Computed values

With r²SCAN, we obtain for ordered Hf0.5Zr0.5O2 (P2_1) (remark: signs depend on the cell's orientation) an electro-optical coefficient r32 of -7.79 pm/V, an electro-optical coefficient r22 of 7.32 pm/V, an electro-optical coefficient r12 of -2.56 pm/V, an electro-optical coefficient r43 of -2.03 pm/V, an electro-optical coefficient r61 of -1.27 pm/V and an electro-optical coefficient r63 of -0.32 pm/V. With r²SCAN, we obtain for Ti3Nb2Ge3 (P6_3/mcm) a ρλ figure of merit along the worst transport axis of 28.5 ×10⁻¹⁶ Ω m². With PBEsol, we obtain for Y3Au2Ga(110) (P4/mmm) (10.0 Å slab) an average DOS within approximately ±0.2 eV of the Fermi level of 0.726 states/eV per atom. With r²SCAN, we obtain for Tb5Si3B (P6_3/mcm) a Vzz(Si) of 3.32 ×10²¹ V/m², a quadrupole asymmetry parameter for silicon of 0.33, a Vzz(B) of 0.57 ×10²¹ V/m², a quadrupole asymmetry parameter for boron of 0.00, a modulus of the boron nuclear quadrupole coupling e²Qq/h of 0.560 MHz and a highest-frequency B NQR line of 0.280 MHz. Calculations on As2STe2 (P2/m) with r²SCAN+D3(BJ) yield a formation energy from the elements of 0.0 eV per atom. Calculations on NaIn(TeO3)2 (Pbca) (at the r²SCAN equilibrium geometry) with CAM-B3LYP yield a theoretical bandgap energy of 7.4 eV. Calculations on CoS2O6F2 (P-3) (at T = 300 K) with r²SCAN+U+rVV10 yield a lattice thermal conductivity including grain-boundary scattering (100 nm grains) of 1.8 W/mK and an isochoric volumetric heat capacity of 2.10 MJ/(m³ K). Calculations on Ir2MnTe6(010) (C2/m) (4.0 Å slab) with PBEsol yield an average DOS within approximately ±0.2 eV of the Fermi level of 0.571 states/eV per atom, a spin polarisation in the vicinity of the Fermi level of -12.73 % and a largest local magnetic moment (spin contribution) of 3.337 Bohr magnetons. Calculations on Y4Rh4Ga (C2/m) with r²SCAN yield a bulk elastic modulus of 107 GPa. Calculations on LiThNS (P4/nmm) with r²SCAN yield a number of 6d electrons per thorium atom in filled states of 1.9, a centre of gravity of the occupied Th 6d states with respect to the top of the valence band of -2.92 eV, a number of 5f electrons per thorium atom in filled states of 0.7, a centre of gravity of the occupied Th 5f states with respect to the top of the valence band of -1.33 eV, a number of 2p electrons per nitrogen atom in filled states of 3.8 and a centre of gravity of the occupied N 2p states with respect to the top of the valence band of -1.62 eV. Calculations on ordered Mg0.5Zn0.5Cu2Ga (P4/mmm) with r²SCAN yield a number of 3d electrons per copper atom in filled states of 9.8, an EF-referenced center of mass of the occupied Cu 3d partial DOS of -3.77 eV, a number of 3d electrons per zinc atom in filled states of 10, an EF-referenced center of mass of the occupied Zn 3d partial DOS of -8.07 eV, a number of 4s electrons per gallium atom in filled states of 1.4 and an EF-referenced center of mass of the occupied Ga 4s partial DOS of -7.35 eV. With r²SCAN with HSE06 band edges, we obtain for YB12 deposited on 4H-SiC (000-1) (remark: this method failed its lab check) a ΦBn of 1.60 eV and a ΦBp of 1.54 eV. Calculations on Sr2YInS5(100) (Cmc2_1) (outermost layer half a layer of Sr2YInS5, subsurface Sr2YInS5, from the bulk band edges) with r²SCAN yield a surface ionisation energy of 5.4 eV. With r²SCAN, we obtain for LaHfSbO6 (P312) (at 600 K) a median free path of the heat carriers of 13 nm, a median group velocity of heat-carrying phonons of 2.6 km s⁻¹ and a median relaxation time of heat-carrying phonons of 4.8 ps. Calculations on CrGeMoO6 (P42nm) with r²SCAN+U and HSE06 yield an ε∞ of 5.72, an ionic contribution to the dielectric constant of 13.7, an optical refractive index of 2.39, a refractive index anisotropy (Δn) of 0.161, a sub-bandgap reflectance of 0.168 and an αel of 13.3 Å³ per formula unit. Calculations on ZrTi2Sb (P42/mmc) with r²SCAN yield an rms Fermi velocity of 2.53 10⁵ m/s, a ħω_p,a of 2.63 eV, an intraband plasma frequency for b-axis polarisation of 2.63 eV and an ωp,c of 3.89 eV. With HSE06, we obtain for interstitial Zr in SrZrO3 (Pnma) (remark: further charges may be stable) a (4+/2+) defect level above the top of the valence band of 4.20 eV, a (4+/2+) defect level below the bottom of the conduction band of 1.11 eV, a (2+/+) defect level above the top of the valence band of 4.53 eV, a (2+/+) defect level below the bottom of the conduction band of 0.79 eV, a (+/0) defect level above the top of the valence band of 5.29 eV and a (+/0) defect level below the bottom of the conduction band of 0.02 eV. Calculations on TaPt8Al2 (C2/m) with r²SCAN yield a D(EF) of 0.58 per eV per atom. With r²SCAN+rVV10, we obtain for Fe2VTe3 (P21/m) an unsigned on-site spin magnetic moment (V, w/ SOC) of 1.92 Bohr magnetons. Calculations on CaO2(100) (Pna2_1) (outermost layer O, subsurface Ca, from the bulk band edges) with HSE06 yield a surface ionisation energy of 5.3 eV. With r²SCAN, we obtain for Hf2Cr3Si (R-3m) (remark: The state that began with all its spins parallel has lost its moments, and lies 4.5 meV per spin above this order in r2SCAN, which is far less than parallel spins do in the model. So its spins don't follow the model, and none of these values can be relied on) a site-averaged Cr spin moment (incl. induced contributions) of 0.77 Bohr magnetons. Calculations on TaBr5 (C2/m) with r²SCAN+rVV10 yield a mh* (2° from a) of 2.8 m_0, a hole mass 2° off the ab-plane normal of 4.9 m_0 and a hole effective mass along [010] of 5.9 m_0. With r²SCAN, we obtain for TlSbB2O6 (Cc) a number of 6s electrons per thallium atom in filled states of 1.9, a centre of gravity of the occupied Tl 6s states with respect to the top of the valence band of -1.83 eV, a number of 6p electrons per thallium atom in filled states of 0.5, a centre of gravity of the occupied Tl 6p states with respect to the top of the valence band of -2.77 eV, a number of 5s electrons per antimony atom in filled states of 0.7 and a centre of gravity of the occupied Sb 5s states with respect to the top of the valence band of -9.00 eV. With r²SCAN, we obtain for CsTlGe2F6 (C2/c) an average Bader charge of Cs of 0.93 e, an average Bader charge of Tl of 0.90 e, an average Bader charge of Ge of 1.44 e and an average Bader charge of F of -0.79 e. With r²SCAN, we obtain for WHfTiO6 (P312) a formation energy from the elements of -2.9 eV per atom. Calculations on CoPd6Pt (C2/m) with r²SCAN yield a cobalt site moment of 2.36 Bohr magnetons and a platinum site moment of 0.40 Bohr magnetons. Calculations on Lu2AlSn3O6 (C2/m) (using the Lu2ScSn3O6 cell parameters) with PBEsol yield an average DOS within approximately ±0.4 eV of the Fermi level of 0.133 states/eV per atom. Calculations on Cs2GeClBr3 (Immm) (-1% biaxial strain in the (001) plane) with HSE06 yield a mean atomic volume of 38 Å³ per atom. With r²SCAN, we obtain for PrAu3Al7 (R-3c) an electron–phonon mass-enhancement parameter λ of 0.19, a partial λ of the lowest three phonon branches relative to λ_tot of 10 %, a superconducting transition temperature neglecting 4f magnetic moments of 0.00 K, a superconducting transition temperature from an anisotropic calculation without 4f moments of 0.00 K, an electronic heat capacity coefficient renormalised by electron-phonon coupling of 5.5 mJ/(K² mol of formula units) and a spin-summed density of states at the Fermi energy of 0.18 per eV per atom. With r²SCAN+rVV10 with HSE06 band edges, we obtain for chalcopyrite AgAlTe2 (110) covered by trigonal Pr2O3 (01-11) (remark: 4f levels left out) a valence band step from AgAlTe2 to Pr2O3 of -2.26 eV and a conduction band step from AgAlTe2 to Pr2O3 of 0.971 eV. With r²SCAN, we obtain for Gd2YMg3RhIr2 (Amm2) an unsigned on-site spin magnetic moment (Gd, w/ SOC) of 7.07 Bohr magnetons. Calculations on CaCu2SnS4 (I-42m) with r²SCAN (remark: has imaginary modes) yield a largest imaginary phonon frequency of -15 cm^-1, a maximum phonon frequency of 367 cm^-1 and a highest zone-centre LO frequency of 365 cm^-1.